[PBEsol] ThCo2As2 [P4/nmm]: unit-cell volume = 157.9 Å³, number of formula units Z = 2
[r²SCAN+rVV10] monoclinic LiYGeS3 [No. 11]: unit-cell volume (Z = 2) = 277.1 Å³
[HSE06] trigonal Y2ZrRh3 [No. 164]: unit-cell volume (6 atoms) = 114.3 Å³
[r2SCAN] orthorhombic Rb2CdZn4As4 [No. 63]: unit-cell volume (Z = 4) = 1015 Å³
[WC] TiGe2O6 [P-31m]: unit-cell volume = 86.60 Å³, number of atoms in the cell = 9
[rVV10] PdCoSb4 [P21/c]: unit-cell volume (12 atoms) = 273.2 Å³
[r²SCANh] cubic Sr2TiGeO6 [No. 225]: unit-cell volume (Z = 4) = 453.2 Å³
[r2SCAN] orthorhombic NaGeB3 [No. 58]: unit-cell volume (20 atoms) = 245.6 Å³